First-principles data

hexagonal VTaN₂ (#187) / Meep, on r2SCAN / polarization extinction ratio (PER) of the wire grid at 365 nm 32.0 dB / wire grid polarizer transmission (365 nm) 64 %
tetragonal Au₂Sc (#139) / Meep, on r2SCAN / polarization extinction ratio (PER) of the wire grid at 365 nm 22.4 dB / wire grid polarizer transmission (365 nm) 66 %
triclinic Ga₂Mn (#2), gap: HSE06, wavelength: 365, period: 100, width: 30, height: 150 / Meep, on r2SCAN+rVV10 / polarization extinction ratio (PER) of the wire grid at 365 nm 37.9 dB / wire grid polarizer transmission (365 nm) 66 %
tetragonal BiPd₂ (#139) / Meep, on r2SCAN / polarization extinction ratio (PER) of the wire grid at 365 nm 25.6 dB / wire grid polarizer transmission (365 nm) 67 %